Computed values

We ran PBEsol, quasi-harmonic to first order, at constant pressure on B2 NdZn and found that its heat capacity at constant pressure at 300 K by PBEsol is 51.2 J/(mol K). We ran PET-MAD, harmonic (on a structure that the potential relaxed and DFT didn't) on LaAcAg2As4 (space group Cm) and found that its ratio of the lowest phonon gap's upper edge to its lower (1 if there is no gap) by a learned potential is 1, its zero-point energy by a learned potential is 20.3 meV per atom, its vibrational entropy at 298 K by a learned potential is 344.0 J/(mol K) and its harmonic heat capacity at 298 K by a learned potential is 194.4 J/(mol K). We ran DFT (PBEsol) on L12 PtAu3 and found that its mean linear thermal expansion coefficient at 300 K is 12.06 10⁻⁶/K, its mean Grüneisen parameter at 300 K is 2.904, its heat capacity at constant pressure at 300 K is 102.00 J/(mol K) and its entropy at 298.15 K is 181.00 J/(mol K). We ran r2SCAN, quasi-harmonic to first order, at constant pressure, with the electrons' part, if any on La3Te4Br (space group Pnma) and found that its heat capacity at constant pressure at 300 K by r2SCAN is 196.0 J/(mol K).